First-principles data

monoclinic Ba3Pb3Ti5GeO18 [Cm]; HSE06; computed band-gap energy (incl. SOC) 3.33 eV
tetragonal silver cadmium iodide [I-42m], (100) in-plane biaxial strain of -2.4%; HSE06; softest optical mode frequency at q = 0 (negative if unstable) 29.08 cm-1